DFT results

r²SCAN run on tetragonal Sr2CaGe2 in P4/mbm finished: electrons outside the atoms per formula unit = 0.26
r²SCAN run on tetragonal Sc3Mg2 in P4/mmm finished: electrons outside the atoms per formula unit = 0.29
r2SCAN+rVV10 run on monoclinic Ba4As in Cm finished: electrons outside the atoms per formula unit = 0.12
r²SCAN run on cubic La4MgCo in F-43m finished: electrons outside the atoms per formula unit = 0.14
r²SCAN run on tetragonal ScHfZrCu in P4mm finished: electrons outside the atoms per formula unit = 0.18
r²SCAN run on tetragonal BaCa2LaIr in P4/mmm finished: electrons outside the atoms per formula unit = 0.10
r²SCAN run on Sc3AuZn in Cmcm finished: electrons outside the atoms per formula unit = 0.24
r²SCAN run on La3Y2Ge3 in P63/mcm finished: electrons outside the atoms per formula unit = 0.11
r²SCAN run on triclinic Sc13Al2 in P-1 finished: electrons outside the atoms per formula unit = 1.02
r2SCAN+rVV10 run on hexagonal Sr3Ca2Sb3 in P63/mcm finished: electrons outside the atoms per formula unit = 0.35
r2SCAN+rVV10 run on orthorhombic Ba7PS5 in Cmcm finished: electrons outside the atoms per formula unit = 0.11
r²SCAN run on YSc4Hf in Amm2 finished: electrons outside the atoms per formula unit = 0.37
r²SCAN run on Ca6GaGe2 in Immm finished: electrons outside the atoms per formula unit = 0.55
r²SCAN run on cubic Y4RhAl in F-43m finished: electrons outside the atoms per formula unit = 0.21
r²SCAN run on tetragonal Hf8Bi in I4/mmm finished: electrons outside the atoms per formula unit = 0.16
r2SCAN+rVV10 run on Rb6I2Br3 in C2/m finished: electrons outside the atoms per formula unit = 0.48
r²SCAN run on La12Co6Al in Im-3 finished: electrons outside the atoms per formula unit = 0.60
r²SCAN run on rhombohedral ScHf in R-3m finished: electrons outside the atoms per formula unit = 0.18
r²SCAN run on tetragonal Sc9HfAl2 in P4/mmm finished: electrons outside the atoms per formula unit = 0.30